Crystal, Symmetry, Functional, Result
intermetallic Sr2MgZn2, Immm, r2SCAN, Zn–Zn nearest-neighbor distance 2.61 angstrom; nearest-neighbour bond length d(Mg–Zn) 3.03 angstrom; nearest-neighbour bond length d(Sr–Zn) 3.34 angstrom
Mg5Rh2Au, Pbam, r2SCAN, nearest-neighbour bond length d(Mg–Au) 2.67 angstrom; nearest-neighbour bond length d(Mg–Rh) 2.74 angstrom
intermetallic YPd2Pt3, P6/mmm, r2SCAN, Pt–Pt nearest-neighbor distance 2.64 angstrom; nearest-neighbour bond length d(Pd–Pt) 2.70 angstrom; nearest-neighbour bond length d(Y–Pd) 3.05 angstrom
intermetallic La4Ir3Cu, Pmm2, r2SCAN, nearest-neighbour bond length d(Ir–Cu) 2.65 angstrom; nearest-neighbour bond length d(La–Ir) 2.90 angstrom
intermetallic Co2Ni13, P-1, r2SCAN, Co–Co nearest-neighbor distance 2.41 angstrom; nearest-neighbour bond length d(Co–Ni) 2.45 angstrom; Ni–Ni nearest-neighbor distance 2.45 angstrom
EuNbO4, C2/c, r2SCAN, nearest-neighbour bond length d(Nb–O) 1.85 angstrom; nearest-neighbour bond length d(Eu–O) 2.37 angstrom
Ti2NbSnN (titanium niobium tin nitride), Cmcm, r2SCAN, nearest-neighbour bond length d(Ti–N) 2.07 angstrom; nearest-neighbour bond length d(Nb–N) 2.19 angstrom; nearest-neighbour bond length d(Ti–Sn) 2.82 angstrom
intermetallic Ca3CuSn3, C2/m, r2SCAN, nearest-neighbour bond length d(Cu–Sn) 2.66 angstrom; Sn–Sn nearest-neighbor distance 2.89 angstrom; nearest-neighbour bond length d(Ca–Sn) 3.20 angstrom
CdSnAs2, P-4m2, r2SCAN+rVV10, nearest-neighbour bond length d(Cd–As) 2.62 angstrom; nearest-neighbour bond length d(Sn–As) 2.63 angstrom
V3CrFe2, Cmmm, r2SCAN, nearest-neighbour bond length d(V–Fe) 2.54 angstrom; nearest-neighbour bond length d(V–Cr) 2.55 angstrom
intermetallic Ti4Nb2Bi, C2, r2SCAN, Nb–Nb nearest-neighbor distance 2.62 angstrom; nearest-neighbour bond length d(Ti–Nb) 2.72 angstrom; Ti–Ti nearest-neighbor distance 2.72 angstrom; nearest-neighbour bond length d(Ti–Bi) 2.83 angstrom
intermetallic WRuRhPt, Pmmm, r2SCAN, nearest-neighbour bond length d(Rh–Pt) 2.70 angstrom; nearest-neighbour bond length d(W–Ru) 2.70 angstrom
intermetallic La11Rh4In9, Cmmm, r2SCAN, nearest-neighbour bond length d(La–Rh) 2.83 angstrom; nearest-neighbour bond length d(Rh–In) 3.00 angstrom; nearest-neighbour bond length d(La–In) 3.35 angstrom
intermetallic CaPtAl4, Cmcm, r2SCAN, nearest-neighbour bond length d(Pt–Al) 2.44 angstrom; Al–Al nearest-neighbor distance 2.69 angstrom; nearest-neighbour bond length d(Ca–Al) 3.02 angstrom
intermetallic V3Mn2Rh, P4/mmm, r2SCAN, nearest-neighbour bond length d(V–Mn) 2.58 angstrom; nearest-neighbour bond length d(V–Rh) 2.64 angstrom
Pd3AuBi2Sb6 (palladium gold bismuth antimonide), R-3, r2SCAN, nearest-neighbour bond length d(Pd–Sb) 2.71 angstrom; nearest-neighbour bond length d(Pd–Bi) 2.76 angstrom; nearest-neighbour bond length d(Au–Sb) 2.82 angstrom